compound & space group & functional & remark & result \\
\hline
Y$_2$IrAuBi$_2$ & P$\bar{4}$m2 & r²SCAN+D4 & - & net magnetic moment 0.00 μB per formula unit \\
MnAsO$_2$F$_2$ & C2/c & r²SCAN & another spin order may be lower & magnetic moment per formula unit 4.00 μB \\
MnPbSeTe & P4mm & r²SCAN+rVV10 & not the ground state & magnetic moment per formula unit 5.0 μB \\
CaZr(BO$_3$)$_2$ & R$\bar{3}$ & r²SCAN & - & magnetic moment 0.00 μB/formula unit \\
Mg4ScO5 & R-3m & r²SCAN & - & magnetic moment 0.00 μB per formula unit \\
CdB$_2$O$_4$ & C2/c & r²SCAN & - & total spin moment 0.00 μB per formula unit \\
Ca2VPt4Ge3 & P-4m2 & r²SCAN & - & total spin moment 0.00 μB per formula unit \\
FeRhAs & Pnma & r²SCAN & - & magnetic moment 0.00 μB per formula unit \\
Sc3S & Cmcm & r²SCAN & the magnetic order is undecided & total spin moment per formula unit 0.00 μB \\
Nd$_7$ThRu$_8$O$_{24}$ & Pm & r²SCAN & 4f moments left out; the magnetic order is undecided & total spin moment 0.00 μB per formula unit \\
Mn$_{12}$AlGa$_3$ & Im$\bar{3}$m & GGA-PBEsol & another spin order may be lower & total spin moment per formula unit 17.48 μB \\
LuOCl & R$\bar{3}$m & r²SCAN+D4 & - & total spin moment per formula unit 0.00 μB \\
IrCoPbO6 & P-31m & GGA-PBEsol & another spin order may be lower & magnetic moment 0.81 μB per formula unit \\
Na$_6$(SO$_4$)$_2$S & Fm$\bar{3}$m & r²SCAN+rVV10 & - & net magnetic moment per f.u. 0.00 μB \\
Si$_2$O$_3$F$_2$ & Fdd2 & GGA-PBE & - & total magnetic moment 0.00 μB per formula unit \\
Mn2CoGe & F-43m & r²SCAN & doubtful: the run may have ended in a false, metastable or unconverged electronic or spin state & magnetic moment 8.95 μB per formula unit \\